Computed values

1. FeNbB₄ [P6/mmm, no. 191], neutral V_Nb, 24-atom cell: r²SCAN average nearest-neighbor outward relaxation at the defect site -0.048 angstrom, maximum atomic displacement in the host lattice 0.049 angstrom